Simulation summary

Formula	Symmetry	Method	Remark	Result
BiNNd2	P4/nmm	HSE06	-	undoped carriers of each sign (300 K) 9.9e+19 per cm³; undoped carriers of each sign (600 K) 1.3e+20 per cm³; undoped carriers of each sign (900 K) 1.7e+20 per cm³
niobium arsenide (NbAs)	I41md	HSE06 with spin–orbit coupling	-	undoped carriers of each sign (300 K) 2.6e+19 per cm³; undoped carriers of each sign (600 K) 8.5e+19 per cm³; undoped carriers of each sign (900 K) 1.9e+20 per cm³
Ge4As2Te7	R-3m	HSE06 with spin–orbit coupling	-	undoped carriers of each sign (300 K) 1.2e+17 per cm³; undoped carriers of each sign (600 K) 3.4e+18 per cm³; undoped carriers of each sign (900 K) 1.7e+19 per cm³
Rb2HgSnTe4	I-42m	r2SCAN with spin–orbit coupling	The undoped crystal's own electrons and holes change the coefficient by 10 μV/K or more up to 10¹⁸ per cm³ at 600 K and up to 10¹⁹ at 900 K, and the second set's often at heavier doping and lower temperature too. Those values, of which some even have their sign reversed, hang on the gap, and on giving electrons and holes the same relaxation time. r2SCAN usually makes a gap too narrow. HSE06 gives these bands a gap of 1.00 eV	undoped carriers of each sign (300 K) 7e+13 per cm³; undoped carriers of each sign (600 K) 9.1e+16 per cm³; undoped carriers of each sign (900 K) 1.4e+18 per cm³
As4Cd2SiSn	I-42m	r2SCAN with spin–orbit coupling	The undoped crystal's own electrons and holes change the coefficient by 10 μV/K or more up to 10¹⁹ per cm³ at 300 K, up to 10²⁰ at 600 K and up to 10²⁰ at 900 K, and the second set's often at heavier doping and lower temperature too. Those values, of which some even have their sign reversed, hang on the gap, and on giving electrons and holes the same relaxation time. r2SCAN usually makes a gap too narrow	undoped carriers of each sign (300 K) 5e+18 per cm³; undoped carriers of each sign (600 K) 2.2e+19 per cm³; undoped carriers of each sign (900 K) 5.2e+19 per cm³
Bi2OS2	Cmc21	HSE06 with spin–orbit coupling	-	undoped carriers of each sign (900 K) 2e+16 per cm³
CdHgSeTe	R3m	HSE06 with spin–orbit coupling	-	undoped carriers of each sign (300 K) 8.8e+16 per cm³; undoped carriers of each sign (600 K) 9.7e+17 per cm³; undoped carriers of each sign (900 K) 3.2e+18 per cm³
BiS3Sb3Te3	Cm	HSE06 with spin–orbit coupling	-	undoped carriers of each sign (300 K) 7.1e+15 per cm³; undoped carriers of each sign (600 K) 3.8e+17 per cm³; undoped carriers of each sign (900 K) 2.5e+18 per cm³
La3NS3	Pnma	r2SCAN with spin–orbit coupling	-	undoped carriers of each sign (900 K) 8.5e+15 per cm³
ullmannite-type BiIrSe	-	HSE06 with spin–orbit coupling	-	undoped carriers of each sign (600 K) 6.2e+15 per cm³; undoped carriers of each sign (900 K) 3.7e+17 per cm³
rock-salt scandium antimonide	Fm-3m	HSE06 with spin–orbit coupling	-	undoped carriers of each sign (300 K) 6.3e+20 per cm³; undoped carriers of each sign (600 K) 6.5e+20 per cm³; undoped carriers of each sign (900 K) 6.8e+20 per cm³
FeOCl-type titanium nitride iodide	-	HSE06 with spin–orbit coupling	-	undoped carriers of each sign (300 K) 1.4e+15 per cm³; undoped carriers of each sign (600 K) 3.5e+17 per cm³; undoped carriers of each sign (900 K) 3.1e+18 per cm³
AuInS2	P63/mmc	r2SCAN with spin–orbit coupling	The undoped crystal's own electrons and holes change the coefficient by 10 μV/K or more up to 10¹⁸ per cm³ at 900 K, and the second set's often at heavier doping and lower temperature too. Those values hang on the gap, and on giving electrons and holes the same relaxation time. r2SCAN usually makes a gap too narrow. HSE06 gives these bands a gap of 1.82 eV	undoped carriers of each sign (900 K) 4.6e+16 per cm³
Cu2HgSSiTe3	Cm	HSE06 with spin–orbit coupling	-	undoped carriers of each sign (600 K) 1.5e+16 per cm³; undoped carriers of each sign (900 K) 3.2e+17 per cm³
tetragonal bismuth oxyiodide	P4/nmm	r2SCAN with spin–orbit coupling	-	undoped carriers of each sign (900 K) 2e+16 per cm³
Ga2Ta3	P4/mbm	r2SCAN with spin–orbit coupling	The undoped crystal's own electrons and holes change the coefficient by 10 μV/K or more up to 10²¹ per cm³ at 300 K, up to 10²¹ at 600 K and up to 10²¹ at 900 K, and the second set's often at heavier doping and lower temperature too. Those values hang on the overlap, and on giving electrons and holes the same relaxation time. HSE06 gives these bands no gap	undoped carriers of each sign (300 K) 6.4e+21 per cm³; undoped carriers of each sign (600 K) 6.4e+21 per cm³; undoped carriers of each sign (900 K) 6.4e+21 per cm³